Mg2 Rh3 W1 (P4/mmm, tetragonal) by DFT (PBEsol) → volume of the conventional unit cell 87.44 Å³, number of atoms in the cell 6
Mg1 Mn3 S1 Te3 (Amm2, orthorhombic) by r2SCAN meta-GGA (remark: not the ground state) → unit cell volume 476.1 Å³, number of atoms in the cell 16
P4 Pd4 Sr3 (Pmmm, orthorhombic) by r2SCAN meta-GGA → unit cell volume (11 atoms) 217.8 Å³
La3 Tl2 (P4/mbm, tetragonal) by r2SCAN meta-GGA → unit cell volume 341.1 Å³, number of formula units Z 2
Au1 Po1 (C2/m, monoclinic) by r2SCAN+rVV10 → volume of the conventional unit cell 218.7 Å³, number of formula units Z 4
C3 Ge3 Si5 Sn1 (P3m1, trigonal) by DFT (PBE) → volume of the unit cell (12 atoms) 186.8 Å³
Co1 H6 Mg1 Y1 (F4̄3m, cubic) by r2SCAN meta-GGA → cell volume V (Z = 4) 297.7 Å³
Hf1 Mg1 Ni2 (Cmmm, orthorhombic) by r2SCAN meta-GGA → volume of the unit cell 121.7 Å³, number of formula units Z 2
Ir1 Sc5 Zn4 (P4/mmm, tetragonal) by r2SCAN+rVV10 → unit cell volume (10 atoms) 178.6 Å³
Ag1 In1 S4 Zn2 (I4̄, tetragonal) by r2SCAN+rVV10 → unit cell volume 345.3 Å³, number of atoms in the cell 16
Ga2 O5 Pd1 (P1̄, triclinic) by r2SCAN meta-GGA → unit cell volume (Z = 4) 350.1 Å³
CdHgZn2S4 (Ama2) by HSE06 hybrid DFT → volume of the conventional unit cell 726.7 Å³, number of atoms in the cell 32, volume per atom 22.71 Å³
Al1 P1 S2 Se1 (C2/m, monoclinic) by PET-OMAD-S+D3(BJ) (machine-learned potential) → unit cell volume (Z = 4) 431.0 Å³
Cd1 Te2 Zn1 (R3m, rhombohedral) by Stillinger-Weber (force field) → volume of the conventional unit cell (hexagonal axes) 372.2 Å³, number of formula units Z 3
alpha-quartz GeO2 (P3221) by rigid-ion Morse (force field) → unit cell volume 149.6 Å³, number of atoms in the cell 9
Ba1 Co2 N2 (I4/mcm, tetragonal) by DFT (PBE) → unit-cell volume (20 atoms) 335.4 Å³, volume per atom 16.77 Å³
Ge3 Lu1 Ni1 (Cmmm, orthorhombic) by DFT (PBE) → volume of the unit cell 356.0 Å³, number of formula units Z 4
Cs2 Hg1 Pb1 (I4̄2d, tetragonal) by r2SCAN meta-GGA → cell volume V (Z = 16) 3102 Å³
S2 Te4 W3 (P3m1, trigonal) by r2SCAN+rVV10 → conventional cell volume 211.9 Å³, number of atoms in the cell 9, volume per atom 23.54 Å³
Fe1 Mn1 Ni1 Pd1 (P4mm, tetragonal) by r2SCAN meta-GGA → cell volume (Z = 1) 52.36 Å³
La2 Se1 Sn1 (I4₁/amd, tetragonal) by r2SCAN+rVV10 → unit-cell volume (Z = 4) 512.2 Å³, volume per atom 32.01 Å³
NiSi (Pmmn) by r2SCAN meta-GGA → cell volume V 45.26 Å³, number of atoms in the cell 4, volume per atom 11.31 Å³
Cu2ZnPbS2Se2 (Fmm2) by DFT-LDA → volume of the unit cell 691.9 Å³, number of atoms in the cell 32
Ce2 Pa1 S6 (Immm, orthorhombic) by r2SCAN meta-GGA → unit cell volume 424.6 Å³, number of atoms in the cell 18
LaNiGeN (P4/nmm) by r2SCAN+rVV10 → conventional cell volume 126.9 Å³, number of atoms in the cell 8
Li1 Ni2 Si2 (I4/mmm, tetragonal) by DFT (PBEsol) → cell volume V 132.4 Å³, number of atoms in the cell 10
Cu1 Ni1 (Pmmn, orthorhombic) by r2SCAN meta-GGA → unit cell volume 43.68 Å³, number of atoms in the cell 4, volume per atom 10.92 Å³
Ba2 Ga1 Nb1 O6 (Fm3̄m, cubic) by DFT (PBEsol) → unit cell volume (Z = 4) 517.1 Å³
HgWO4 (C2/c) by PET-OMAD-S (machine-learned potential) → unit-cell volume 341.3 Å³, number of formula units Z 4
H6 Ir1 Mg1 Na1 (F4̄3m, cubic) by r2SCAN meta-GGA → unit cell volume 317.2 Å³, number of formula units Z 4
Al1 Ni2 (I4/mmm, tetragonal) by r2SCAN+SOC → cell volume (6 atoms) 67.57 Å³
BaAg2Ge2 (Fmmm) by PET-MAD-S 1.6 (machine-learned potential) → cell volume (Z = 4) 456.7 Å³, volume per atom 22.84 Å³